formula, space group, case, functional, remark, result
Sr2RuRh3Si4, P-4m2, -, DFT-r2SCAN, -, unscreened plasma energy of free electrons 3.73 eV; least unscreened plasma energy over polarisations 3.40 eV; lowest plasmon 14.48 eV; sunlight absorbed by an opaque piece 49 %; daylight through a 10 nm film 34 %; width of hyperbolic range 0.00 eV
Cs2PtSe2, Immm, -, r2SCAN+rVV10, -, energy above hull 0.0 meV/atom; cohesive energy 3.70 eV/atom; density 6.52 g/cm³; formation energy with spin-orbit coupling -1.073 eV/atom
gamma-Cu3SbS3, -, holes, r2SCAN+SOC, "The undoped crystal's own electrons and holes change the coefficient by 10 μV/K or more up to 10¹⁸ per cm³ at 900 K, and the second set's often at heavier doping and lower temperature too. Those values hang on the gap, and on giving electrons and holes the same relaxation time. r2SCAN usually makes a gap too narrow. HSE06 gives these bands a gap of 1.93 eV", Seebeck coefficient at 600 K (doping 1e+18 per cm³) 683 μV/K; Seebeck coefficient at 600 K (doping 1e+19 per cm³) 485 μV/K; Seebeck coefficient at 600 K (doping 1e+20 per cm³) 294 μV/K; Seebeck coefficient at 600 K (doping 1e+21 per cm³) 129 μV/K
NbCoP2, "Pnma, No. 62", -, DFT-r2SCAN, -, unscreened plasma energy of free electrons 3.09 eV; least unscreened plasma energy over polarisations 2.23 eV; lowest plasmon 21.47 eV; sunlight absorbed by an opaque piece 50 %; daylight through a 10 nm film 24 %; width of hyperbolic range 0.00 eV
rock-salt KF(100) covered by tetragonal HfO2(001), -, -, r2SCAN+rVV10, -, work of separation 0.86 J/m²; shortest distance across 2.50 Å; interface dipole 2.81 eV
Zn3TeSe2, "Cc, No. 9", "Se monovacancy, Wyckoff position 4a (0.39, 0.42, 0.13)", DD-RSH-CAM, further charges may be stable, transition level above valence band (+2/0) 1.25 eV; transition level below conduction band (+2/0) 1.56 eV
Fe2Co2Al7, C2/m, "(100) surface, 8.9 Å film", PBEsol+DMFT, -, largest lasting moment of a d shell in the paramagnet 2.685 μB; largest instantaneous moment of a d shell 2.817 μB
Fr2RbAsCl6, "Fm-3m, No. 225", -, r2SCAN+SOC, -, valence spin splitting 0.00 meV; valence spin splitting coefficient α 0.00 eV Å; conduction spin splitting 0.00 meV; conduction spin splitting coefficient α 0.00 eV Å
LaYCo2, "Amm2, No. 38", -, MACE-MPA-0 (machine-learned potential), -, volume 21.3 Å³/atom
Ag2Au4Al, "Cmmm, No. 65", -, DFT-r2SCAN, -, states at the Fermi level per eV per atom of its element (Ag 4d) 0.032; states at the Fermi level per eV per atom of its element (Au 5d) 0.078; states at the Fermi level per eV per atom of its element (Al 3p) 0.21
NaTl2AsCl6, "R-3, No. 148", -, r2SCAN+rVV10, -, field gradient Vzz (Na) 0.24 ×10²¹ V/m²; field gradient's asymmetry (Na) 0.00; quadrupole coupling size (Na) 0.606 MHz; highest NQR line (Na) 0.303 MHz; field gradient Vzz (Tl) 4.42 ×10²¹ V/m²; field gradient's asymmetry (Tl) 0.00
Ba3Hf2Se7, "Cmmm, No. 65", -, r2SCAN+rVV10, -, nearest neighbours (Hf–Se) 2.54 Å; nearest neighbours (Ba–Se) 3.40 Å